Calculated properties

Calculations on Ba6Te2Se3S [C2/m] with r2SCAN+rVV10 yield an electron effective mass along b of 0.40 m_e, a conduction-band effective mass along c of 0.41 m_e and a m$_{e}$* (⊥ bc) of 0.43 m_e.
Calculations on Zr$_{2}$NbIn(110) surface [P4/mmm, tetragonal] (12.4 Å film) with HSE12s+SOC yield a DOS near E$_{F}$ (about ±0.2 eV) of 0.926 states/eV per atom.
With r2SCAN+rVV10, we obtain for K$_{2}$TeCl$_{5}$ [Cmcm, orthorhombic] a principal EFG component V$_{zz}$ at the K site of 1.20 ×10²¹ V/m², a K quadrupolar asymmetry parameter η$_{Q}$ of 0.07, a magnitude of C$_{Q}$(K) of 1.75 MHz, a frequency of the uppermost K NQR line of 0.877 MHz, a principal EFG component V$_{zz}$ at the Te site of -92.8 ×10²¹ V/m² and a Te quadrupolar asymmetry parameter η$_{Q}$ of 0.03.
Calculations on Cs$_{3}$CrF$_{7}$ [Pbam, orthorhombic] with r2SCAN+U shifted to the HSE06 gap yield a real part of the refractive index for E ∥ a at 589 nm of 1.58, a refractive index for 589 nm light polarised parallel to the b-axis of 1.58 and an index of refraction along c at a wavelength of 589 nm of 1.59.
With DFT-r2SCAN, we obtain for ScZr2N3 [Immm] a superconducting pairing gap of 0.53 meV, a spread in the pairing gap Δ of 54 %, a London length λ$_{L}$ of 35 nm, a coherence length of 240 nm, a phonon-enhanced Sommerfeld coefficient of 5.4 mJ/(K² mol of formula units) and a N_↑(E$_{F}$) + N_↓(E$_{F}$) of 0.25 per eV per atom.
Calculations on LaGaOS2 [Pca21] with DFT-r2SCAN yield an isochoric specific heat capacity (298 K) of 0.381 kJ/(kg K).
With DFT-r2SCAN, we obtain for rock-salt dysprosium antimonide(100) surface a specific surface energy of 0.62 J/m2.
With TASK, we obtain for the (11-20) surface of MgPbSnSe3 [P3m1] (6.2 Å film) a surface electron affinity (EA) of 3.29 eV.
Calculations on Zn$_{2}$PdIrS$_{5}$ [Cmcm, orthorhombic] with r2SCAN+rVV10 yield a magnetic moment per atom of 0.00 Bohr magnetons per atom.
Calculations on the AlGaN$_{2}$(010) (Pmc2$_{1}$) [wurtzite (10-10)]/Ba$_{4}$As$_{2}$O(001) (I4/mmm) interface with r2SCAN+rVV10 with HSE06 band edges yield a valence-band edge of AlGaN$_{2}$ above that of Ba$_{4}$As$_{2}$O of -1.61 eV and a conduction-band edge of AlGaN$_{2}$ above that of Ba$_{4}$As$_{2}$O of 1.64 eV.
With DFT-r2SCAN, we obtain for CaPd$_{5}$Si$_{2}$ [Immm, orthorhombic] a N_3d(E$_{F}$) of Ca in states/(eV·Ca atom) of 0.27, a N_4d(E$_{F}$) of Pd in states/(eV·Pd atom) of 0.24 and a N_3p(E$_{F}$) of Si in states/(eV·Si atom) of 0.48.
Calculations on Sr$_{2}$Ta$_{5}$O$_{9}$ [P4/mmm, tetragonal] with DFT-r2SCAN yield a compression modulus of 213 GPa.
Calculations on the oxygen self-interstitial ($\mathrm{O_{i}}$) in H-type lanthanum disilicate with DFT-HSE06 yield an ε(+2/+1) − E$_{v}$ of 0.61 eV, an E$_{c}$ − ε(+2/+1) of 6.27 eV, an ε(+1/0) − E$_{v}$ of 1.27 eV, a donor ionization energy (+1/0) of 5.61 eV, an ε(0/-2) − E$_{v}$ of 2.56 eV and an E$_{c}$ − ε(0/-2) of 4.32 eV.
With DFT-r2SCAN, we obtain for Mg$_{2}$PdAu$_{6}$ [C2/m, monoclinic] an elastic modulus c$_{11}$ of 163 GPa, an elastic modulus c$_{12}$ of 119 GPa, an elastic modulus c$_{13}$ of 108 GPa, an elastic modulus c$_{22}$ of 154 GPa, an elastic modulus c$_{23}$ of 119 GPa and an elastic modulus c$_{33}$ of 167 GPa.
With HSE06+BSE, we obtain for indium tantalate [Cmmm, orthorhombic] a binding energy E$_{b}$ of the lowest-energy direct exciton of 0.595 eV and a refractive index at λ = 589 nm from the Bethe–Salpeter equation of 2.208.
Calculations on Rb$_{2}$KHg$_{3}$F$_{12}$ [C2/m, monoclinic] with DFT-r2SCAN yield a cohesive energy E$_{c}$ of 2.70 eV per atom, a volumetric mass density of 5.09 g/cm³ and an E$_{form}$ (SOC) of -1.913 eV per atom.
With r2SCAN+rVV10 shifted to the HSE06 gap, we obtain for CaGd$_{2}$Te$_{4}$ [P2/m, monoclinic] a refractive index n for 589 nm light polarised at 31° to the c axis of 3.14, a refractive index for 589 nm light polarised parallel to the b-axis of 3.41 and a refractive index at 589 nm for light polarized at 13° to a of 3.63.
Calculations on Cu$_{2}$C$_{4}$N$_{2}$H$_{4}$SI$_{2}$ [P-1, triclinic] with r2SCAN+rVV10 yield a compression modulus of 18 GPa.
Calculations on ZrSnSe$_{4}$ [P2/c, monoclinic] with rev-vdW-DF2 yield a calculated band gap E$_{g}$ of 0.00 eV.
Calculations on LaScRuO$_{6}$ [P312, trigonal] with DFT-r2SCAN (remark: has imaginary modes; without LO-TO splitting) yield a highest Γ-point phonon frequency of 711 cm⁻¹.
Calculations on ZrTa2C3 [P-3m1] (spin-orbit: if heavy) with Eliashberg theory (on r2SCAN's linear response, with PBEsol's spin-orbit correction) yield a ξ$_{clean}$ of 102 nm, a r2SCAN Fermi-surface spread of the superconducting gap Δ$_{k}$, including any spin-orbit correction of 21 % and a λ⟨ω²⟩ (r2SCAN, with any SOC correction) of 1245 meV².
Calculations on Cu$_{2}$CrScO$_{4}$ [P2/m, monoclinic] (on the lattice of Cu2CrGaO4) with DFT-r2SCAN yield a calculated band gap E$_{g}$ of 2.13 eV.
With DFT-HSE06, we obtain for SrLaMgTaO$_{6}$ [Pc, monoclinic] a calculated band gap E$_{g}$ of 5.89 eV.
With DFT-HSE06, we obtain for Ga$_{7}$Te$_{10}$ [R32, rhombohedral] a calculated largest eigenvalue gap in the neighborhood of the Fermi level of 1.648 eV and a calculated E$_{gap}$ (HOMO-LUMO) of 1.648 eV.
With DFT-r2SCAN, we obtain for Li$_{5}$HgCd$_{4}$ [P4/mmm, tetragonal] a N_5d(E$_{F}$) of Hg in states/(eV·Hg atom) of 0.009 and a N_4d(E$_{F}$) of Cd in states/(eV·Cd atom) of 0.004.
With TM, we obtain for strontium hexafluorogermanate [Fm-3m, cubic] (remark: doubtful) a hole effective mass m$_{h}$* harmonically averaged over directions of 6.312 m_e.
With DFT-HSE06, we obtain for strontium germanate(001) surface [P-1, triclinic] (terminated by 2 Sr, with half a plane of O and O beneath, from the bulk band edges) a surface electron affinity (EA) of 0.44 eV.
With r2SCAN+rVV10, we obtain for tetragonal silver indium selenide a principal EFG component V$_{zz}$ at the Se site of -16.0 ×10²¹ V/m² and a Se quadrupolar asymmetry parameter η$_{Q}$ of 0.70.
Calculations on B3N2As [I-4m2] (+2.25% uniaxial strain along [110], other dimensions held) with DFT-HSE06 yield a calculated band gap E$_{g}$ of 1.83 eV.
Calculations on RbYCuCl5 [C2/c] with r2SCAN+rVV10 yield a shortest Cu–Cl distance of 2.30 Å, a shortest Y–Cl distance of 2.62 Å and a shortest Rb–Cl distance of 3.18 Å.
With DFT-HSE06, we obtain for Ag6RhF12 [R-3] a maximum absolute local magnetic moment on Ag (atomic-sphere integration) of 0.30 Bohr magnetons, a maximum absolute local magnetic moment on F (atomic-sphere integration) of 0.12 Bohr magnetons and a maximum absolute local magnetic moment on Rh (atomic-sphere integration) of 0.12 Bohr magnetons.
Calculations on ScZr3 [Imm2] with DFT-r2SCAN yield a shear elastic modulus of 47.1 GPa, a Young's modulus E of 119 GPa, a Poisson's ratio ν of 0.26, a volumetric mass density of 5.60 g/cm³, a bulk modulus of elasticity of 84.4 GPa and a universal anisotropy factor A$_{U}$ of 0.04.